DFT results

| Crystal | Space group | Case | Functional | Remark | Result |
|---|---|---|---|---|---|
| delafossite AgAlO2 | R-3m | Sr on Ag's site, in equilibrium with the phases into which the crystal would decompose | r²SCAN with HSE06 band edges | further charges may be stable | formation energy with Fermi level at valence band top (charge +1) 2.17 eV; formation energy with Fermi level at valence band top (charge 0) 4.91 eV |
| ordered Hg0.25Cd0.75Cl2 | #166 | In_Cd center, in equilibrium with the competing phases the host would decompose into | r²SCAN+rVV10 with HSE06 band edges | further charges may be stable | formation energy with Fermi level at valence band top (charge +1) -1.79 eV; formation energy with Fermi level at valence band top (charge -1) 4.86 eV |
| YScO2Se | P21/m | O vacancy, site 2e at 0.97 0.25 0.1, in the growth that favours it most | r²SCAN with HSE06 band edges | further charges may be stable | formation energy with Fermi level at valence band top (charge +2) -3.14 eV; formation energy with Fermi level at valence band top (charge +1) -1.27 eV; formation energy with Fermi level at valence band top (charge 0) 0.95 eV |
| ThNBr | P4/nmm | N on Br's site, in the growth that favours it most | r²SCAN+rVV10 with HSE06 band edges | further charges may be stable | formation energy with Fermi level at valence band top (charge +1) 1.32 eV; formation energy with Fermi level at valence band top (charge 0) 2.68 eV; formation energy with Fermi level at valence band top (charge -1) 5.30 eV |
| YOF | Pnma | Ni on Y's site, in the growth that favours it most | r²SCAN with HSE06 band edges | - | formation energy with Fermi level at valence band top (charge 0) 1.66 eV; formation energy with Fermi level at valence band top (charge -1) 4.16 eV; formation energy with Fermi level at valence band top (charge -2) 8.63 eV; formation energy with Fermi level at valence band top (charge -3) 15.36 eV |
| Ba(OH)Br | Pnma | O vacancy, in the growth that favours it most | r²SCAN with HSE06 band edges | further charges may be stable | formation energy with Fermi level at valence band top (charge +2) -2.89 eV; formation energy with Fermi level at valence band top (charge +1) -0.02 eV; formation energy with Fermi level at valence band top (charge 0) 1.47 eV |
| ordered In0.75Ga0.25P | #215 | H_i center, under the most favorable growth conditions for the defect | r²SCAN with HSE06 band edges | - | formation energy with Fermi level at valence band top (charge +1) 0.85 eV; formation energy with Fermi level at valence band top (charge -1) 3.38 eV |
| triboron silicide | #74 | Sb_Si center, Wyckoff 8i, x = 0.23, y = 0.25, z = 0.56, growth conditions giving the defect its lowest formation energy | r²SCAN with HSE06 band edges | further charges may be stable | formation energy with Fermi level at valence band top (charge +1) -0.68 eV; formation energy with Fermi level at valence band top (charge 0) 1.45 eV |
| As3NSn2Zn2 | #5 | Al_Zn center, in equilibrium with the competing phases the host would decompose into | r²SCAN with HSE06 band edges | further charges may be stable | formation energy with Fermi level at valence band top (charge +1) 1.79 eV; formation energy with Fermi level at valence band top (charge 0) 2.07 eV |
| GeIn2S4 | #62 | In_Ge center, under the most favorable growth conditions for the defect | r²SCAN with HSE06 band edges | - | formation energy with Fermi level at valence band top (charge +1) 0.12 eV; formation energy with Fermi level at valence band top (charge 0) 0.73 eV; formation energy with Fermi level at valence band top (charge -1) 1.69 eV |
| silver metasilicate | #19 | C_O center, Wyckoff position 4a at (0.2, 0.65, 0.71), chemical potentials set by the host's decomposition phases | r²SCAN with HSE06 band edges | - | formation energy with Fermi level at valence band top (charge 0) 9.46 eV; formation energy with Fermi level at valence band top (charge -1) 11.12 eV; formation energy with Fermi level at valence band top (charge -2) 13.45 eV |
| BaYCuTe3 (barium yttrium copper telluride) | #63 | K_Ba center, under the most favorable growth conditions for the defect | r²SCAN+rVV10 with HSE06 band edges | - | formation energy with Fermi level at valence band top (charge 0) 0.35 eV; formation energy with Fermi level at valence band top (charge -1) 0.37 eV |
| BCoMgO4 | #62 | Co_i center, under the most favorable growth conditions for the defect | r²SCAN with HSE06 band edges | - | formation energy with Fermi level at valence band top (charge +2) -0.08 eV; formation energy with Fermi level at valence band top (charge +1) 2.34 eV; formation energy with Fermi level at valence band top (charge 0) 5.14 eV; formation energy with Fermi level at valence band top (charge -1) 9.30 eV |
| FPSrZn | #129 | Sr_Zn center, under the most favorable growth conditions for the defect | r²SCAN with HSE06 band edges | - | formation energy with Fermi level at valence band top (charge 0) 2.46 eV |
| kesterite Ag2Se4SiZn | - | V_Ag center, 2c site (0, 0.5, 0.25), most favorable growth conditions for this defect | r²SCAN with HSE06 band edges | - | formation energy with Fermi level at valence band top (charge 0) 0.85 eV; formation energy with Fermi level at valence band top (charge -1) 0.95 eV |
| chalcopyrite zinc silicon diarsenide | - | V_Si center, under the most favorable growth conditions for the defect | r²SCAN with HSE06 band edges | further charges may be stable | formation energy with Fermi level at valence band top (charge +2) 1.61 eV; formation energy with Fermi level at valence band top (charge +1) 1.75 eV; formation energy with Fermi level at valence band top (charge 0) 2.17 eV; formation energy with Fermi level at valence band top (charge -2) 4.28 eV; formation energy with Fermi level at valence band top (charge -3) 5.46 eV; formation energy with Fermi level at valence band top (charge -4) 7.06 eV |